Calculated properties

TaWMo [I4mm] was studied in r2SCAN, where its unit-cell volume (6 atoms) equals 98.36 Å³. SrO2 [Cmcm, no. 63] was studied in SevenNet-l3i5 (machine-learned potential) (remark: doubtful: it relaxed to a cell whose proportions differ from the given one's by over 8%), where its cell volume (12 atoms) equals 211.7 Å³.